Compound; Space group; Method; Result
tetragonal MgAg2Au9; P4/mmm, No. 123; r2SCAN; "Bader volume averaged over Mg sites 5.5 Å3; Bader volume averaged over Ag sites 15.2 Å3; Bader volume averaged over Au sites 19.2 Å3"
tetragonal Sc2Mo; P4/nmm, No. 129; r2SCAN; "Bader volume averaged over Sc sites 18.7 Å3; Bader volume averaged over Mo sites 24.1 Å3"
monoclinic Ba4IrSe; C2/m, No. 12; r2SCAN+rVV10; "Bader volume averaged over Ba sites 48.1 Å3; Bader volume averaged over Ir sites 45.3 Å3; Bader volume averaged over Se sites 42.5 Å3"
tetragonal Ca2IrSn8; P4/mmm, No. 123; r2SCAN; "Bader volume averaged over Ca sites 14.3 Å3; Bader volume averaged over Ir sites 24.2 Å3; Bader volume averaged over Sn sites 28.0 Å3"
RuSe2; Pnnm; r2SCAN; "Bader volume averaged over Ru sites 15.4 Å3; Bader volume averaged over Se sites 19.9 Å3"
tetragonal YAu2Ga2; P4/nmm, No. 129; r2SCAN; "Bader volume averaged over Y sites 16.7 Å3; Bader volume averaged over Au sites 25.1 Å3; Bader volume averaged over Ga sites 15.4 Å3"
Mn2PdAu; Pmmm; r2SCAN; "Bader volume averaged over Mn sites 11.4 Å3; Bader volume averaged over Pd sites 18.8 Å3; Bader volume averaged over Au sites 21.2 Å3"
tetragonal BaSnAs2; I4/mcm, No. 140; r2SCAN+rVV10; "Bader volume averaged over Ba sites 25.9 Å3; Bader volume averaged over Sn sites 23.1 Å3; Bader volume averaged over As sites 31.7 Å3"